{"compound": "hexagonal NTi3Zn(10-10) slab", "space_group": "#194", "system": "film 14.7 angstroms in thickness", "method": "r²SCAN", "theoretical band gap Eg [eV]": 0.0}
{"compound": "tetragonal Cu4ScY5(1 1 0) slab", "space_group": "#123", "system": "film 7.3 angstroms in thickness", "method": "HSE06", "theoretical band gap Eg [eV]": 0.0}